DFT results

formula  symmetry  theory  remark  result
wurtzite GaN  P63mc  LDA  -  conventional cell volume (Z = 2) 44.20 Å³; volume per atom 11.05 Å³
Cr2Ru5Ir  I4/mmm  r²SCAN  not the ground state; doubtful: the cells may be in different spin or electronic states, so their differences needn't come from the stated change  conventional cell volume 210.7 Å³; number of atoms in the cell 16
orthorhombic Cu2GeS2Se  No. 44  PBEsol  -  conventional cell volume (12 atoms) 227.3 Å³
monoclinic KNbOCl4  No. 5  r2SCAN+rVV10  -  conventional cell volume (14 atoms) 330.8 Å³
rhombohedral WSSe  No. 160  CHGNet 0.3.0+D3(BJ) (machine-learned potential)  -  conventional cell volume (hexagonal axes, Z = 3) 167.7 Å³
chalcopyrite copper aluminium diselenide  -  PET-OMAD-S (machine-learned potential)  -  conventional cell volume 340.7 Å³; number of formula units Z 4; volume per atom 21.29 Å³
B2 cobalt monosilicide  -  r²SCAN  -  conventional cell volume 21.08 Å³; number of atoms in the cell 2
D022 NbPd3  -  PET-OMAD-S (machine-learned potential)  -  conventional cell volume 119.8 Å³; number of atoms in the cell 8; volume per atom 14.98 Å³